{"compound": "Na2Am(CO3)(PO4)", "space_group": "#11", "method": "DFT (r2SCAN)", "electron mass (along a) [m_e]": 5.1}
{"compound": "thallium indium vanadium fluoride (Tl2InVF6)", "space_group": "#2", "method": "r2SCAN+U", "electron mass (at 12° from c) [m_e]": 7.2, "electron mass (at 12° from the normal to the ac plane) [m_e]": 12}
{"compound": "C14H14FNO2", "space_group": "P-1", "method": "r2SCAN+rVV10", "electron mass (at 3° from c) [m_e]": 2.8, "electron mass (at 2° from a) [m_e]": 11, "electron mass (at 4° from the normal to the ac plane) [m_e]": 22}
{"compound": "C17H15ClO", "space_group": "P-1", "method": "r2SCAN+rVV10", "electron mass (at 8° from b) [m_e]": 2.8, "electron mass (at 20° from the normal to the ab plane) [m_e]": 9.8, "electron mass (at 19° from a) [m_e]": 25}
{"compound": "Ca4Ni3CoSi8O24", "space_group": "#3", "method": "r2SCAN+U", "electron mass (along a) [m_e]": 49}
{"compound": "KNbPSe5", "space_group": "#12", "method": "r2SCAN+rVV10", "electron mass (along b) [m_e]": 0.92, "electron mass (at 7° from [10−1]) [m_e]": 1.0, "electron mass (at 25° from the normal to the ab plane) [m_e]": 5.5}
{"compound": "SeS", "space_group": "#5", "method": "r2SCAN+rVV10", "electron mass (at 24° from c) [m_e]": 0.29, "electron mass (at 24° from the normal to the bc plane) [m_e]": 2.2, "electron mass (along b) [m_e]": 3.4}
{"compound": "NaGa(SO4)2", "space_group": "#12", "method": "DFT (r2SCAN)", "electron mass (along b) [m_e]": 0.43, "electron mass (along a) [m_e]": 0.85, "electron mass (normal to the ab plane) [m_e]": 1.1}